{"formula": "Y5Sn3", "sg": "P63/mcm", "xc": "BLYP", "volume of the conventional unit cell (Z = 2) [Å³]": 477.1}
{"formula": "strontium azide (Sr(N3)2)", "sg": "No. 15", "xc": "r2SCAN", "volume of the conventional unit cell (Z = 4) [Å³]": 412.7}
{"formula": "Nb4Zr2Sc4GeC8", "sg": "No. 10", "xc": "r2SCAN", "volume of the conventional unit cell [Å³]": 510.3, "number of formula units Z": 2, "volume per atom [Å³]": 13.43}
{"formula": "TiWGe2Si2", "sg": "F222", "xc": "PBEsol", "volume of the conventional unit cell (Z = 4) [Å³]": 343.8}
{"formula": "HfSi4C5", "sg": "P3m1", "xc": "PET-OMat-S (machine-learned potential)", "volume of the conventional unit cell [Å³]": 115.9, "number of atoms in the cell": 10, "volume per atom [Å³]": 11.59}
{"formula": "Na5Cl4Br", "sg": "No. 139", "xc": "PBEsol", "volume of the conventional unit cell [Å³]": 456.9, "number of atoms in the cell": 20}
{"formula": "GaAl3PSbAs2", "sg": "Pm", "xc": "r2SCAN", "volume of the conventional unit cell [Å³]": 189.9, "number of atoms in the cell": 8}
{"formula": "Al3CuIr2Zr3", "sg": "No. 189", "xc": "TM", "volume of the conventional unit cell (9 atoms) [Å³]": 151.5}
{"formula": "CaNi4S4O4", "sg": "C2/m", "xc": "HSE03", "volume of the conventional unit cell [Å³]": 355.0, "number of atoms in the cell": 26}
{"formula": "CsCl-type AlRe", "xc": "r2SCAN", "volume of the conventional unit cell [Å³]": 28.10, "number of formula units Z": 1, "volume per atom [Å³]": 14.05}
{"formula": "Ga3InSe4Te4", "sg": "No. 1", "xc": "HSE06", "volume of the conventional unit cell (12 atoms) [Å³]": 350.9}
{"formula": "ScKRb2As2O6", "sg": "No. 164", "xc": "r2SCAN", "volume of the conventional unit cell (12 atoms) [Å³]": 203.4, "volume per atom [Å³]": 16.95}
{"formula": "Os2ZrMgC4", "sg": "No. 99", "xc": "PBE", "volume of the conventional unit cell [Å³]": 98.22, "number of formula units Z": 1}
{"formula": "YCuSSe", "sg": "P3m1", "xc": "PBEsol", "volume of the conventional unit cell [Å³]": 84.30, "number of formula units Z": 1, "volume per atom [Å³]": 21.08}
{"formula": "Cd2Mg2S3Te", "sg": "No. 160", "xc": "vdW-DF3-opt2", "volume of the conventional unit cell (hexagonal axes) [Å³]": 637.9, "number of formula units Z": 3}
{"formula": "ZrLaNaO4", "sg": "No. 129", "xc": "r2SCAN", "volume of the conventional unit cell (14 atoms) [Å³]": 210.7}